Computed values

HSE06 gives electrons in TlNdS2 (R-3m) a thermopower at 600 K for a doping level of 1e+18 cm⁻³ of -711 μV K⁻¹, a thermopower at 600 K for a doping level of 1e+19 cm⁻³ of -513 μV K⁻¹, a thermopower at 600 K for a doping level of 1e+20 cm⁻³ of -317 μV K⁻¹ and a thermopower at 600 K for a doping level of 1e+21 cm⁻³ of -132 μV K⁻¹.

r²SCAN + SOC predicts that holes in ZrS3 (P21/m, monoclinic) has a thermopower at 600 K for a doping level of 1e+18 cm⁻³ of 722 μV K⁻¹, a thermopower at 600 K for a doping level of 1e+19 cm⁻³ of 525 μV K⁻¹, a thermopower at 600 K for a doping level of 1e+20 cm⁻³ of 330 μV K⁻¹ and a thermopower at 600 K for a doping level of 1e+21 cm⁻³ of 154 μV K⁻¹.

r²SCAN + SOC gives mobile electrons in BaLaCuTe2Se (Cmcm, orthorhombic) (remark: The undoped crystal's own electrons and holes change the coefficient by 10 μV/K or more up to 10¹⁸ per cm³ at 900 K, and the second set's often at heavier doping and lower temperature too. Those values hang on the gap, and on giving electrons and holes the same relaxation time. r2SCAN usually makes a gap too narrow. HSE06 gives these bands a gap of 1.22 eV) a thermopower at 600 K for a doping level of 1e+18 cm⁻³ of -512 μV K⁻¹, a thermopower at 600 K for a doping level of 1e+19 cm⁻³ of -316 μV K⁻¹ and a thermopower at 600 K for a doping level of 1e+20 cm⁻³ of -138 μV K⁻¹.

r²SCAN + SOC predicts that holes in SrAs (P-62m, hexagonal) (remark: The undoped crystal's own electrons and holes change the coefficient by 10 μV/K or more up to 10¹⁸ per cm³ at 300 K, up to 10¹⁹ at 600 K and up to 10²⁰ at 900 K, and the second set's often at heavier doping and lower temperature too. Those values, of which some even have their sign reversed, hang on the gap, and on giving electrons and holes the same relaxation time. r2SCAN usually makes a gap too narrow. HSE06 gives these bands a gap of 0.55 eV) has a thermopower at 600 K for a doping level of 1e+18 cm⁻³ of -136 μV K⁻¹, a thermopower at 600 K for a doping level of 1e+19 cm⁻³ of 217 μV K⁻¹, a thermopower at 600 K for a doping level of 1e+20 cm⁻³ of 168 μV K⁻¹ and a thermopower at 600 K for a doping level of 1e+21 cm⁻³ of 62 μV K⁻¹.

r²SCAN + SOC predicts that holes in K2(HCO3)F·H2O (P21/m) (remark: The holes are so heavy that they may hop rather than move in bands, which the calculation assumes) has a thermopower at 600 K for a doping level of 1e+18 cm⁻³ of 827 μV K⁻¹, a thermopower at 600 K for a doping level of 1e+19 cm⁻³ of 629 μV K⁻¹, a thermopower at 600 K for a doping level of 1e+20 cm⁻³ of 430 μV K⁻¹ and a thermopower at 600 K for a doping level of 1e+21 cm⁻³ of 226 μV K⁻¹.

HSE06 + SOC predicts that electrons in BaLaAgSe3 (Cmcm) has a thermopower at 600 K for a doping level of 1e+18 cm⁻³ of -540 μV K⁻¹, a thermopower at 600 K for a doping level of 1e+19 cm⁻³ of -343 μV K⁻¹, a thermopower at 600 K for a doping level of 1e+20 cm⁻³ of -160 μV K⁻¹ and a thermopower at 600 K for a doping level of 1e+21 cm⁻³ of -48 μV K⁻¹.

r²SCAN + SOC predicts that mobile electrons in NbRhGe (Pnma, orthorhombic) (remark: The undoped crystal's own electrons and holes change the coefficient by 10 μV/K or more up to 10²¹ per cm³ at 300 K, up to 10²¹ at 600 K and up to 10²¹ at 900 K, and the second set's often at heavier doping and lower temperature too. Those values, of which some even have their sign reversed, hang on the overlap, and on giving electrons and holes the same relaxation time. HSE06 gives these bands no gap) has a thermopower at 600 K for a doping level of 1e+18 cm⁻³ of 15 μV K⁻¹, a thermopower at 600 K for a doping level of 1e+19 cm⁻³ of 15 μV K⁻¹, a thermopower at 600 K for a doping level of 1e+20 cm⁻³ of 13 μV K⁻¹ and a thermopower at 600 K for a doping level of 1e+21 cm⁻³ of -12 μV K⁻¹.

r²SCAN + SOC predicts that holes in AgBO2 (C2/c) has a thermopower at 600 K for a doping level of 1e+18 cm⁻³ of 752 μV K⁻¹, a thermopower at 600 K for a doping level of 1e+19 cm⁻³ of 554 μV K⁻¹, a thermopower at 600 K for a doping level of 1e+20 cm⁻³ of 357 μV K⁻¹ and a thermopower at 600 K for a doping level of 1e+21 cm⁻³ of 174 μV K⁻¹.

r²SCAN + SOC predicts that holes in Bi2WO6 (P42/mnm) has a thermopower at 600 K for a doping level of 1e+18 cm⁻³ of 613 μV K⁻¹, a thermopower at 600 K for a doping level of 1e+19 cm⁻³ of 417 μV K⁻¹, a thermopower at 600 K for a doping level of 1e+20 cm⁻³ of 242 μV K⁻¹ and a thermopower at 600 K for a doping level of 1e+21 cm⁻³ of 133 μV K⁻¹.

r²SCAN + SOC gives holes in ScSb3S6 (P21/m, monoclinic) (remark: The undoped crystal's own electrons and holes change the coefficient by 10 μV/K or more up to 10¹⁸ per cm³ at 900 K, and the second set's often at heavier doping and lower temperature too. Those values hang on the gap, and on giving electrons and holes the same relaxation time. r2SCAN usually makes a gap too narrow. HSE06 gives these bands a gap of 1.38 eV) a thermopower at 600 K for a doping level of 1e+18 cm⁻³ of 596 μV K⁻¹, a thermopower at 600 K for a doping level of 1e+19 cm⁻³ of 398 μV K⁻¹, a thermopower at 600 K for a doping level of 1e+20 cm⁻³ of 204 μV K⁻¹ and a thermopower at 600 K for a doping level of 1e+21 cm⁻³ of 30 μV K⁻¹.

r²SCAN + SOC gives mobile electrons in Ag4SiO4 (P42/n, tetragonal) (remark: The undoped crystal's own electrons and holes change the coefficient by 10 μV/K or more up to 10¹⁸ per cm³ at 900 K, and the second set's often at heavier doping and lower temperature too. Those values hang on the gap, and on giving electrons and holes the same relaxation time. r2SCAN usually makes a gap too narrow. HSE06 gives these bands a gap of 1.84 eV) a thermopower at 600 K for a doping level of 1e+18 cm⁻³ of -564 μV K⁻¹, a thermopower at 600 K for a doping level of 1e+19 cm⁻³ of -367 μV K⁻¹, a thermopower at 600 K for a doping level of 1e+20 cm⁻³ of -180 μV K⁻¹ and a thermopower at 600 K for a doping level of 1e+21 cm⁻³ of -54 μV K⁻¹.

r²SCAN + SOC predicts that mobile electrons in Ta2Ni3S8 (Pbam, orthorhombic) (remark: The undoped crystal's own electrons and holes change the coefficient by 10 μV/K or more up to 10¹⁸ per cm³ at 600 K and up to 10¹⁹ at 900 K, and the second set's often at heavier doping and lower temperature too. Those values hang on the gap, and on giving electrons and holes the same relaxation time. r2SCAN usually makes a gap too narrow) has a thermopower at 600 K for a doping level of 1e+18 cm⁻³ of -610 μV K⁻¹, a thermopower at 600 K for a doping level of 1e+19 cm⁻³ of -480 μV K⁻¹, a thermopower at 600 K for a doping level of 1e+20 cm⁻³ of -286 μV K⁻¹ and a thermopower at 600 K for a doping level of 1e+21 cm⁻³ of -105 μV K⁻¹.